DFT results

crystal  symmetry  theory  computed least direct gap [eV]
ordered W0.5Mo0.5O3  Pmn21, orthorhombic  r²SCAN+rVV10  2.66